DFT results

Formula  Space group  Functional  Result
FeCuPdNi  No. 25  DFT (PBE)  unit-cell volume (12 atoms) 152.6 Å³
CdHgSSe  No. 160  Stillinger-Weber (force field)  unit-cell volume (hexagonal axes) 316.4 Å³; number of formula units Z 3
LaMg5Ir2  No. 71  DFT (r2SCAN)  unit-cell volume 339.4 Å³; number of atoms in the cell 16; volume per atom 21.21 Å³
TaN  No. 189  vdW-DF-cx  volume of the conventional unit cell 67.86 Å³; number of formula units Z 3
In4AlPAs4  No. 44  DFT (PBEsol)  volume of the conventional unit cell 529.1 Å³; number of atoms in the cell 20
Be3ZnTe4  No. 215  WC  cell volume V 188.1 Å³; number of formula units Z 1; volume per atom 23.51 Å³
InSr2VO6  No. 123  DFT (PBEsol)  unit-cell volume 128.2 Å³; number of formula units Z 1
AgSn  P63/mmc  revTPSS  unit-cell volume (4 atoms) 89.49 Å³
Cu2HgSiS4  Pmn21  hybrid DFT (HSE06)  volume of the conventional unit cell (Z = 2) 312.6 Å³; volume per atom 19.54 Å³
NaAgMnTe2  No. 8  MACE-MPA-0 (machine-learned potential)  unit cell volume (Z = 2) 287.1 Å³
La4BiAs2Te  No. 74  DFT (r2SCAN)  volume of the unit cell 1043 Å³; number of formula units Z 4; volume per atom 32.59 Å³
CeTaSbO  No. 129  hybrid DFT (HSE06)  unit cell volume 166.6 Å³; number of atoms in the cell 8
CsTmZnTe3  No. 63  revPBE  cell volume 937.2 Å³; number of formula units Z 4
AlGaTe3  No. 9  DFT (r2SCAN)  conventional cell volume 650.5 Å³; number of formula units Z 4
Fr2Sr2BiAs  No. 99  r2SCAN+rVV10  unit cell volume 273.1 Å³; number of formula units Z 1
PdTe3Se2  P2/m  DFT (PBEsol)  cell volume V (6 atoms) 154.8 Å³